- HfSn₃S₇Se [R3m]: DFT-r2SCAN unit cell volume (hexagonal axes, 36 atoms) 865.6 Å³
- Nb-In compound NbIn₃ [I4/mmm]: PET-OMat-S (machine-learned potential) unit cell volume (Z = 2) 171.4 Å³
- barium nickel fluoride BaNiF₆ [R3̄m]: DFT-r2SCAN unit cell volume (hexagonal axes, 24 atoms) 323.3 Å³, volume per atom 13.47 Å³
- copper indium gallium telluride Cu₂InGaTe₄ [I4̄2m]: DFT-PBEsol unit cell volume 449.6 Å³, number of formula units Z 2
- tin lead silicide SnPbSi₆ [R3m]: RPBE unit cell volume (hexagonal axes) 596.9 Å³, number of atoms in the cell 24
- silver tantalum sulfide AgTaS₃ [Cmcm]: PET-OMAD-S (machine-learned potential) unit cell volume (20 atoms) 357.9 Å³
- Sc₅SiSe₄ [I4/m]: DFT-r2SCAN unit cell volume (20 atoms) 409.6 Å³, volume per atom 20.48 Å³
- CaHF [F4̄3m]: SevenNet-l3i5 (machine-learned potential) unit cell volume 163.7 Å³, number of atoms in the cell 12, volume per atom 13.64 Å³
- Mg-Y-Co compound Mg₃Y₂Co₂ [Cmmm]: DFT-HSE06 unit cell volume 297.5 Å³, number of formula units Z 2, volume per atom 21.25 Å³
- Lu-Cu-Pb compound Lu₂Cu₂Pb [Cmmm]: r²SCAN+rVV10 unit cell volume (Z = 2) 202.1 Å³
- barium copper telluride Ba₃Cu₂Te [P3m1]: DFT-r2SCAN unit cell volume (Z = 1) 234.5 Å³, volume per atom 39.09 Å³
- Cd₄SSe₂Te [Amm2]: DFT-HSE06 unit cell volume 473.6 Å³, number of formula units Z 2
- CaCu5-type LaNi₅: DFT-r2SCAN unit cell volume 83.88 Å³, number of formula units Z 1, volume per atom 13.98 Å³
- yttrium palladium gallium germanide Y₃Pd₂Ga₃Ge [P6̄2m]: PET-OMat-S (machine-learned potential) unit cell volume (Z = 1) 182.9 Å³
- Li₄P₂O₇ [P1̄]: DFT-r2SCAN unit cell volume (Z = 2) 283.1 Å³
- Hf-Nb compound HfNb₃ [Fm3̄m]: vdW-DF-cx unit cell volume (Z = 4) 295.1 Å³